Experiment gives TiO2 (P42/mnm) a band gap of 3.1 eV (rutile, bulk). When rutile titanium dioxide (r2SCAN-optimized structure) is calculated with DD-r²SCANH, the computed E_gap is 3.45 eV.
When the hafnium tin selenide HfSn3Se8 (P-3m1) (fixed VSn3Se8 cell) is calculated with HSE06+D3(BJ), the computed E_gap is 0.53 eV.
When VRu2Ir intermetallic (Ama2) is calculated with HSE06, the computed E_gap is 0.00 eV.
We ran r2SCAN on Y2Co3Al9 intermetallic (C2/c) and found that its computed E_gap is 0.00 eV.
We ran mBEEF on Pb5GeSe6 (C2/m) and found that its computed E_gap is 0.63 eV.
When KSnPS4 (P21/c) is calculated with HSE06, the computed E_gap is 2.56 eV.
We ran HSEsol on rock-salt thulium arsenide (remark: 4f levels left out) and found that its computed E_gap is 0.00 eV.
We ran HSE06 on Li5AlHF7 (P213) and found that its computed E_gap is 7.80 eV.
When unstrained YSi2 (phase not stated) is measured, the band gap is 0 eV (metallic, no gap). When yttrium disilicide (P6/mmm) (-1% strain applied along the [0001] axis) is calculated with HSE06, the computed E_gap is 0.00 eV.
We ran HSE06 on the rubidium mercury manganese chloride Rb2HgMnCl6 (Fm-3m) and found that its computed E_gap is 1.74 eV.
When CsK2InF4 (Cm) is calculated with DD-r²SCANH, the computed E_gap is 5.78 eV.
When Li4Ni3Mn(PO4)4 (Pm) is calculated with HSE06, the computed E_gap is 4.26 eV.